Calculated properties

Within r2SCAN meta-GGA, MoRh2Al (space group P4/mmm) is found to have a cell volume of 55.40 Å³ and a number of formula units Z of 1.
Within PET-MAD-S 1.6 (machine-learned potential), zinc blende magnesium selenide is found to have a cell volume (Z = 4) of 211.2 Å³.
Within DFT (PBEsol), trigonal Sn<sub>4</sub>Ni<sub>2</sub>Ru<sub>5</sub> (space group P3m1) is found to have a cell volume (11 atoms) of 174.2 Å³.
tetragonal FeBi<sub>2</sub>O<sub>6</sub> (space group P4<sub>2</sub>/mnm) was studied in r2SCAN meta-GGA, where its cell volume (18 atoms) equals 234.7 Å³.
Within DFT (PBEsol), Cr3Si-type V<sub>3</sub>Ge is found to have a cell volume (Z = 2) of 104.1 Å³.
trigonal Pd<sub>5</sub>Ru<sub>2</sub>Ge<sub>2</sub>Si<sub>2</sub> (space group P3m1) was studied in MACE-MPA-0 (machine-learned potential), where its cell volume (11 atoms) equals 170.1 Å³.
monoclinic SnGeSi<sub>2</sub>O<sub>8</sub> (space group Pm) was studied in DFT (PBE), where its cell volume (12 atoms) equals 115.7 Å³.
Within rVV10, tetragonal SnGe (space group I-4m2) is found to have a cell volume of 122.4 Å³ and a number of atoms in the cell of 4.
GdSn3 (space group Pm-3m) was studied in PBEsol+U (remark: not the ground state), where its cell volume equals 101.0 Å³ and its number of atoms in the cell equals 4.
Within HSE06 hybrid DFT, Heusler Pd<sub>2</sub>LiGe is found to have a cell volume of 217.9 Å³ and a number of atoms in the cell of 16.
antiperovskite Mg<sub>3</sub>NAs was studied in PET-MAD-S 1.6 (machine-learned potential), where its cell volume (5 atoms) equals 74.06 Å³ and its volume per atom equals 14.81 Å³.
Within DFT (PBE), tetragonal MnCuCsS<sub>2</sub> (space group I-4m2) is found to have a cell volume of 229.8 Å³ and a number of atoms in the cell of 10.
Within PET-MAD-S 1.6+D3(BJ) (machine-learned potential), BaSrH3NSe6 (space group P-62c) is found to have a cell volume of 541.9 Å³, a number of atoms in the cell of 24 and a volume per atom of 22.58 Å³.
Y2In2AlN5 (space group R-3m) was studied in r2SCAN meta-GGA, where its cell volume (hexagonal axes) equals 376.4 Å³ and its number of formula units Z equals 3.
Sc2TiSnC (space group P4/mmm) was studied in r2SCAN meta-GGA, where its cell volume equals 87.15 Å³ and its number of formula units Z equals 1.
Within DFT (PBEsol), hexagonal In<sub>2</sub>PAs (space group P-6m2) is found to have a cell volume of 87.21 Å³ and a number of formula units Z of 1.